DFT results

Formula  Space group  Theory  C_abs/V of a small sphere in water (400–700 nm) [μm²/μm³]  C_abs/V of a small sphere in water (700–1350 nm) [μm²/μm³]
Li2PPd3  R-3m  DFT (r2SCAN)  19  11
Ga2SnY2  Cmmm  DFT (r2SCAN)  15  5.3
CaPt2ScZr  I-4m2  DFT (r2SCAN)  19  8.3
CaFSbTe2  P4/nmm  r2SCAN+rVV10  28  3.5
NiPd2Sb2  Ibam  DFT (r2SCAN)  15  4.2
BaPd4Si4  I4/m  DFT (r2SCAN)  10  3.7
LaZn5  Cmmm  DFT (r2SCAN)  13  3.2
AgAl3Ge2Y3  P-62m  DFT (r2SCAN)  12  3.7
Am2ON  R-3m  DFT (r2SCAN)  18  11
CuGe2SrZn  I-4m2  DFT (r2SCAN)  12  9.3
Sr2Au2Sn3  Cmcm  DFT (r2SCAN)  15  7.4
Pd6In2B  P4/mmm  DFT (r2SCAN)  21  3.9
Nb5Ga2Al  I4/mcm  DFT (r2SCAN)  12  4.8
Pa5Zr  C2/m  DFT (r2SCAN)  9.2  1.9
AuBa2GaZn6  C2/m  DFT (r2SCAN)  15  4.5
P3S2SbSc6  C2/m  DFT (r2SCAN)  12  12
Ag6Al6Sr  Immm  DFT (r2SCAN)  13  3.5
NTa3Ti3  Fd-3m  DFT (r2SCAN)  12  4.1
CdRuY4  F-43m  DFT (r2SCAN)  15  5.4
Nb3SnTa4  P4/mmm  DFT (r2SCAN)  12  3.8
AlIr3Ti2  Cmmm  DFT (r2SCAN)  8.6  6.3
GeNb2  I4/mcm  DFT (r2SCAN)  13  4.8
BaGe2Ir  Cmcm  DFT (r2SCAN)  19  8.4
NbV  Pm-3m  DFT (r2SCAN)  11  4.9